Simulation summary

Within r2SCAN, quasi-harmonic to first order, TbMgB$_5$O$_{10}$ (P2$_1$/c) is found to have an axial thermal expansivity (1/c)(dc/dT) at 300 K from the r2SCAN meta-GGA of 6.2 ppm/°C.